Computed values

- Ag₂InGaTe₂Se₂ in C2, no. 5, temperature: 900, bands: hse06, carriers: holes, doping: 19: perturbation theory (r2SCAN) optical dielectric constant (AMSET input) 8.9
- La₆WO₁₂ in R-3, no. 148: perturbation theory (r2SCAN) optical dielectric constant (AMSET input) 4.4
- Ag₃AuIn₂Ga₂Te₈ in P-4, no. 81: perturbation theory (r2SCAN) optical dielectric constant (AMSET input) 11.1
- Hg₁₁ZnS₁₂ in P1, no. 1, temperature: 600, bands: hse06, carriers: electrons, doping: 19: perturbation theory (r2SCAN) optical dielectric constant (AMSET input) 6.6